orthorhombic PbSbO$_{2}$Cl in Cmcm by HSE06+D3 → volume of the conventional unit cell 361.2 Å³, number of atoms in the cell 20
monoclinic TiCs$_{2}$BrI$_{4}$Cl in Cm by LDA → volume of the conventional unit cell 633.3 Å³, number of formula units Z 2, volume per atom 35.19 Å³
triclinic Re$_{3}$Te$_{4}$Cl in P$\bar{1}$ by r²SCAN+rVV10 → volume of the conventional unit cell (Z = 2) 406.6 Å³
Zr2Cu in I4/mmm by r²SCAN → volume of the conventional unit cell (Z = 2) 115.9 Å³, volume per atom 19.32 Å³
Nb4Mo3Cr in P4/mmm by MACE-MPA-0 (machine-learned potential) → volume of the conventional unit cell (Z = 1) 131.7 Å³, volume per atom 16.46 Å³
trigonal Sn$_{2}$AuPd$_{2}$ in P$\bar{3}$m1 by AM05 → volume of the conventional unit cell 96.59 Å³, number of formula units Z 1
wurtzite GaAs in P6$_{3}$mc by GFN1-xTB (tight binding) → volume of the conventional unit cell (Z = 2) 96.28 Å³, volume per atom 24.07 Å³
monoclinic GaB$_{5}$Sb$_{5}$As in Cm by r²SCAN → volume of the conventional unit cell 452.0 Å³, number of formula units Z 2
rhombohedral Pd$_{4}$Se$_{3}$S$_{5}$ in R3 by PET-OMAD-S (machine-learned potential) → volume of the conventional unit cell (hexagonal axes, 36 atoms) 639.3 Å³
KCuO in I41/amd by r²SCAN → volume of the conventional unit cell 516.7 Å³, number of atoms in the cell 24, volume per atom 21.53 Å³
tetragonal NiCu$_{3}$V$_{12}$ in I4/mmm by GGA-PBEsol → volume of the conventional unit cell (Z = 2) 398.8 Å³, volume per atom 12.46 Å³
monoclinic BaSI in C2/m by r²SCAN → volume of the conventional unit cell 446.3 Å³, number of atoms in the cell 12
tetragonal Ir$_{2}$LiSb in I4/mmm by r²SCAN → volume of the conventional unit cell (8 atoms) 117.3 Å³, volume per atom 14.66 Å³
hexagonal AlCu$_{2}$Ba in P6$_{3}$/mmc by HSE06 → volume of the conventional unit cell (8 atoms) 188.5 Å³
rhombohedral Os$_{6}$HfY$_{2}$ in R$\bar{3}$m by GGA-PBE → volume of the conventional unit cell (hexagonal axes, 54 atoms) 953.6 Å³
orthorhombic TiHf$_{2}$Sc$_{6}$Mg$_{3}$ in Cmmm by vdW-DF-C09 → volume of the conventional unit cell 531.3 Å³, number of atoms in the cell 24